Simulation summary

Compound & Space group & Case & observed & Functional & Stiffness matrix element C44 [GPa] & ν (Hill average) & Isotropic aggregate VP [km/s] & S-wave velocity of the polycrystalline material [km/s] & Debye temperature from elastic constants [K] \\
\hline
zinc-blende GaP & F-43m & at 1 GPa & GaP (F-43m) at ambient pressure: C44 70.33 GPa (single crystal, 300 K), Poisson's ratio 0.305 (298 K), longitudinal speed of sound 6.32 km/s (298 K), transverse speed of sound 3.75 km/s; GaP (zincblende, F-43m) at ambient pressure: Debye temperature 450 K & GGA-PBEsol & 67.56 & 0.251 & 6.167 & 3.555 & 433.8 \\
Ga2YN3 & I-4m2 & - & - & PET-OMAD-S (machine-learned potential) & 13.10 & 0.399 & 5.828 & 2.390 & 339.6 \\
Hf2ZrCN2 & P3m1, #156 & - & - & PET-OMat-S (machine-learned potential) & 164.4 & 0.230 & 6.237 & 3.692 & 529.5 \\
Sn3Se2Te & P-3m1, #164 & - & - & GGA-PBEsol & 50.45 & 0.257 & 3.829 & 2.191 & 239.1 \\